AgPb(CO₃)₂ (C2/c, no. 15)
functional: HSE06
calculated bandgap energy: 1.4 eV

I41/amd TiO2(112) on I4/mmm BaO2(001)
functional: r2SCAN+rVV10
work of separation: 0.606 J/m2
shortest interatomic distance across the interface: 2.75 angstrom
interface dipole: 0.757 eV